We ran DFT-r2SCAN on the (110) surface of Cr2Al (space group I4/mmm) (ending in Cr2Al over Cr2Al) and found that its out-of-plane displacement of outer chromium atoms (positive away from the slab centre) is 0.02 Å and its out-of-plane displacement of outer aluminum atoms (positive away from the slab centre) is 0.10 Å.